Computed values

At the PBEsol level, Sr₂CrSnO₆ (space group #225) shows a cell volume (40 atoms) of 486.5 Å³ and a volume per atom of 12.16 Å³. According to PBEsol, Li₂GeSe₃ (space group #44) has a cell volume (12 atoms) of 278.1 Å³ and a volume per atom of 23.17 Å³. According to r²SCAN, V2C (space group Pbcn) has a cell volume (12 atoms) of 129.5 Å³. At the PBEsol level, Au₂SnTiTe₄ (space group #42) shows a cell volume (32 atoms) of 1025 Å³.